At the DFT (r2SCAN) level, In3TaO7 (space group P-1) shows a shear modulus of 61.5 GPa, a Young's modulus of 164 GPa, a Poisson ratio of 0.34, a density of 7.80 g/cm³, a hydrostatic bulk modulus of 161 GPa and a universal anisotropy index of 1.9.
According to r²SCAN+rVV10, NiSr₃ (space group Cmcm, no. 63) has a shear modulus of 9.2 GPa, a Young's modulus of 23.8 GPa, a Poisson ratio of 0.29, a density of 3.55 g/cm³, a hydrostatic bulk modulus of 18.1 GPa and a universal anisotropy index of 0.60.